{"formula": "GaInFe6B", "sg": "P-6, #174", "case": "spins ferromagnetic", "xc": "LDA", "remark": "doubtful: it includes the strain energy of another functional's geometry", "formation enthalpy [eV/atom]": -0.01}
{"formula": "Ca(OH)Br (calcium hydroxybromide)", "sg": "P6_3mc, #186", "xc": "r2SCAN", "formation enthalpy [eV/atom]": -2.19}